Simulation summary

orthorhombic Sc2IrPdIn4 intermetallic (Amm2, orthorhombic) | DFT-r2SCAN | width of hyperbolic range 0.00 eV | mean interband ε2 from 800 to 2500 nm 34
BaRhCuZn (R3m) | DFT-r2SCAN | width of hyperbolic range 0.00 eV | mean interband ε2 from 800 to 2500 nm 22
monoclinic La3Cu4Zn2 intermetallic (C2/m, monoclinic) | DFT-r2SCAN | width of hyperbolic range 0.00 eV | mean interband ε2 from 800 to 2500 nm 49
tetragonal La2YPd4Ge3 (lanthanum yttrium palladium germanide) (P-4m2, tetragonal) | DFT-r2SCAN | width of hyperbolic range 0.00 eV | mean interband ε2 from 800 to 2500 nm 26
rhombohedral MgAg8Ga6 intermetallic (R-3, rhombohedral) | DFT-r2SCAN | width of hyperbolic range 0.00 eV | mean interband ε2 from 800 to 2500 nm 69
monoclinic CaPdZn11 intermetallic (C2/m, monoclinic) | DFT-r2SCAN | width of hyperbolic range 0.00 eV | mean interband ε2 from 800 to 2500 nm 59
tetragonal La2Zn4Al3Si (lanthanum zinc aluminum silicide) (P-4m2, tetragonal) | DFT-r2SCAN | width of hyperbolic range 0.00 eV | mean interband ε2 from 800 to 2500 nm 44
orthorhombic YMgPt intermetallic (Pnma, orthorhombic) | DFT-r2SCAN | width of hyperbolic range 0.00 eV | mean interband ε2 from 800 to 2500 nm 41
orthorhombic SrIn2Sn6 intermetallic (Cmmm, orthorhombic) | DFT-r2SCAN | width of hyperbolic range 0.00 eV | mean interband ε2 from 800 to 2500 nm 86
orthorhombic Mg2Pt3Cu intermetallic (Cmmm, orthorhombic) | DFT-r2SCAN | width of hyperbolic range 0.00 eV | mean interband ε2 from 800 to 2500 nm 28
orthorhombic Ca5Bi intermetallic (Cmmm, orthorhombic) | DFT-r2SCAN | width of hyperbolic range 0.00 eV | mean interband ε2 from 800 to 2500 nm 21
tetragonal FeNiRh6 intermetallic (P4/mmm, tetragonal) | DFT-r2SCAN | width of hyperbolic range 0.00 eV | mean interband ε2 from 800 to 2500 nm 76
monoclinic Ba2Au6GaBi intermetallic (C2/m, monoclinic) | DFT-r2SCAN | width of hyperbolic range 0.00 eV | mean interband ε2 from 800 to 2500 nm 39
Sr3Zn8Al3 (Immm) | DFT-r2SCAN | width of hyperbolic range 0.00 eV | mean interband ε2 from 800 to 2500 nm 54
tetragonal V4MoFe intermetallic (P4/mmm, tetragonal) | DFT-r2SCAN | width of hyperbolic range 0.00 eV | mean interband ε2 from 800 to 2500 nm 59
hexagonal MgHf2Zn6 intermetallic (P6/mmm, hexagonal) | DFT-r2SCAN | width of hyperbolic range 0.00 eV | mean interband ε2 from 800 to 2500 nm 37